Calculated properties

crystal	symmetry	theory	density of electronic states g(E) within roughly 0.2 eV on either side of the Fermi level [states/eV per atom]	average electron speed at the Fermi level [10⁵ m/s]
AuRhTaZn	I-4m2	LDA+SOC	0.962	2.219